DFT results

## Ca₂Rh₂Si (#15)
r2SCAN results
absorption of a small sphere in water (400 to 700 nm): 18 μm²/μm³
absorption of a small sphere in water (700 to 1350 nm): 5.7 μm²/μm³